Calculated properties

Ti₂TlCl₆ (C2/m) by r2SCAN+U+rVV10 -> convex hull distance ΔE_hull 25 meV/atom, ρ 3.41 g/cm^3, formation energy E_f calculated with spin–orbit coupling (SOC) -1.703 eV/atom
C₁₉H₇BF₁₀O (P-1) by r2SCAN+rVV10 -> convex hull distance ΔE_hull 428 meV/atom, E_coh 5.33 eV/atom, ρ 1.92 g/cm^3
LaNa₂CsCl₆ (R3) by r2SCAN+rVV10 -> convex hull distance ΔE_hull 61 meV/atom, E_coh 3.95 eV/atom, ρ 2.97 g/cm^3
Sb₃AsTe₆ (P2₁/m) by r2SCAN+rVV10 -> convex hull distance ΔE_hull 42 meV/atom, E_coh 2.70 eV/atom, ρ 5.96 g/cm^3, formation energy E_f calculated with spin–orbit coupling (SOC) -0.049 eV/atom
BiSrNaBr₆ (P-31c) by r2SCAN+rVV10 -> convex hull distance ΔE_hull 31 meV/atom, E_coh 3.16 eV/atom, ρ 4.33 g/cm^3, formation energy E_f calculated with spin–orbit coupling (SOC) -1.499 eV/atom
LiGaC₂O₆ (R-3) by DFT-r2SCAN -> convex hull distance ΔE_hull 0.0 meV/atom, E_coh 5.45 eV/atom, ρ 3.64 g/cm^3
BiKGeS₄ (P2₁/c) by r2SCAN+rVV10 -> convex hull distance ΔE_hull 0.0 meV/atom, E_coh 3.59 eV/atom, ρ 4.12 g/cm^3, formation energy E_f calculated with spin–orbit coupling (SOC) -0.708 eV/atom; vs observed: BiKGeS4 (monoclinic): density 4.045 g/cm³ (calculated from X-ray cell)
YBaNaBr₆ (P-31c) by r2SCAN+rVV10 -> convex hull distance ΔE_hull 39 meV/atom, E_coh 4.00 eV/atom, ρ 3.80 g/cm^3
MnNa₃OS₃ (Cmc2₁) by DFT-r2SCAN -> convex hull distance ΔE_hull 129 meV/atom, E_coh 3.50 eV/atom, ρ 2.37 g/cm^3
VEuKSe₄ (P2₁/m) by r2SCAN+rVV10 -> convex hull distance ΔE_hull 6 meV/atom, E_coh 4.14 eV/atom, ρ 4.70 g/cm^3
VAg₃SeS₃ (R3m) by r2SCAN+rVV10 -> convex hull distance ΔE_hull 81 meV/atom, E_coh 3.69 eV/atom, ρ 4.32 g/cm^3
CeLaTl₂Se₄ (P2/m) by r2SCAN+rVV10 -> convex hull distance ΔE_hull 0.0 meV/atom, E_coh 4.62 eV/atom, ρ 6.65 g/cm^3
SiAs4Te7 (P-3m1) by r2SCAN+rVV10 -> convex hull distance ΔE_hull 73 meV/atom, E_coh 2.84 eV/atom, ρ 6.17 g/cm^3, formation energy E_f calculated with spin–orbit coupling (SOC) 0.048 eV/atom
Na2UPuBr8 (P2/m) by r2SCAN+U -> convex hull distance ΔE_hull 30 meV/atom, ρ 4.66 g/cm^3
Na2ScInBr6 (R3) by r2SCAN+rVV10 -> convex hull distance ΔE_hull 38 meV/atom, E_coh 3.41 eV/atom, ρ 3.71 g/cm^3
K₄Ti₂(O₂)₂F₈·H₂O (C2/c) by DFT-r2SCAN -> convex hull distance ΔE_hull 83 meV/atom, E_coh 4.49 eV/atom, ρ 2.65 g/cm^3
CaGeSe₂ (Pmn2₁) by r2SCAN+rVV10 -> convex hull distance ΔE_hull 63 meV/atom, E_coh 4.15 eV/atom, ρ 4.58 g/cm^3
InBiNa₂Br₆ (R3) by r2SCAN+rVV10 -> convex hull distance ΔE_hull 62 meV/atom, E_coh 2.81 eV/atom, ρ 4.30 g/cm^3, formation energy E_f calculated with spin–orbit coupling (SOC) -1.131 eV/atom
AgTiO3 (P-1) by DFT-r2SCAN -> convex hull distance ΔE_hull 61 meV/atom, E_coh 5.21 eV/atom, ρ 5.47 g/cm^3
CuBi₂AgO₂Se₂ (P-4m2) by DFT-r2SCAN -> convex hull distance ΔE_hull 27 meV/atom, E_coh 3.45 eV/atom, ρ 8.86 g/cm^3, formation energy E_f calculated with spin–orbit coupling (SOC) -0.582 eV/atom
VNaK₂I₆ (R-3) by r2SCAN+U+rVV10 -> convex hull distance ΔE_hull 49 meV/atom, ρ 4.00 g/cm^3, formation energy E_f calculated with spin–orbit coupling (SOC) -1.145 eV/atom
VAlLi₂O₄ (P-1) by r2SCAN+U -> convex hull distance ΔE_hull 19 meV/atom, ρ 3.79 g/cm^3
Cs4CaMg3F12 (R-3m) by DFT-r2SCAN -> convex hull distance ΔE_hull 0.0 meV/atom, E_coh 4.60 eV/atom, ρ 4.32 g/cm^3
Gd3In5O12 (Ia-3d) by DFT-r2SCAN -> convex hull distance ΔE_hull 82 meV/atom, E_coh 5.38 eV/atom, ρ 7.33 g/cm^3
TbTlTe₂ (R-3m) by r2SCAN+rVV10 (remark: 4f levels left out) -> convex hull distance ΔE_hull 0.0 meV/atom, ρ 7.52 g/cm^3, formation energy E_f calculated with spin–orbit coupling (SOC) -1.205 eV/atom; vs observed: density 7.31 g/cm³ (α-NaFeO2 type, X-ray density)
ULi₂Cs₃Br₉ (P-3m1) by r2SCAN+U -> convex hull distance ΔE_hull 16 meV/atom, ρ 4.30 g/cm^3
MgSr₃Sb₂O₉ (P-3m1) by DFT-r2SCAN -> convex hull distance ΔE_hull 0.0 meV/atom, E_coh 5.05 eV/atom, ρ 5.87 g/cm^3, formation energy E_f calculated with spin–orbit coupling (SOC) -2.532 eV/atom
Pd3Se2S (P42/mbc) by DFT-r2SCAN -> convex hull distance ΔE_hull 0.0 meV/atom, E_coh 3.80 eV/atom, ρ 7.35 g/cm^3
K2PbNiO4 (C2) by r2SCAN+U -> convex hull distance ΔE_hull 97 meV/atom, ρ 5.17 g/cm^3, formation energy E_f calculated with spin–orbit coupling (SOC) -1.295 eV/atom
Sc₅AgSe₈ (F-43m) by r2SCAN+rVV10 -> convex hull distance ΔE_hull 58 meV/atom, E_coh 5.00 eV/atom, ρ 4.57 g/cm^3
Rb2PrErTe4 (P2/m) by r2SCAN+rVV10 (remark: 4f levels left out) -> convex hull distance ΔE_hull 7 meV/atom, ρ 5.44 g/cm^3, formation energy E_f calculated with spin–orbit coupling (SOC) -1.631 eV/atom
Mo₂TlKO₈ (P-3m1) by DFT-r2SCAN -> convex hull distance ΔE_hull 22 meV/atom, E_coh 4.95 eV/atom, ρ 4.23 g/cm^3, formation energy E_f calculated with spin–orbit coupling (SOC) -1.866 eV/atom